Computed values

We ran PBEsol+D3 on CsNa<sub>2</sub>As (space group Fm-3m, #225) and found that its cell volume (16 atoms) is 446.2 Å³.